Calculated properties

Formula & Functional & Remark & Result \\
\hline
NdRhO$_{3}$(100)/HfO$_{2}$(010) [Pbca] & r2SCAN+rVV10 & - & work per unit area to separate the interface into two free surfaces 2.64 J m-2; smallest cross-interface atomic separation 2.00 angstrom; interface dipole (ID) -0.88 eV \\
PtGeSe(010)/RuAs$_{2}$(101) & r2SCAN+rVV10 & - & work per unit area to separate the interface into two free surfaces 2.10 J m-2; smallest cross-interface atomic separation 2.46 angstrom; interface dipole (ID) 0.41 eV \\
Sn(100)/CaTi$_{2}$O$_{4}$(001) & r2SCAN+rVV10 & - & work per unit area to separate the interface into two free surfaces 1.37 J m-2; smallest cross-interface atomic separation 3.23 angstrom; contact potential difference Φ(Sn) − Φ(CaTi$_{2}$O$_{4}$) 1.29 eV \\
Zr$_{2}$Ni(110)/RuP$_{2}$(010) & r2SCAN+rVV10 & this method failed a lab check: work of separation & work per unit area to separate the interface into two free surfaces 3.71 J m-2 \\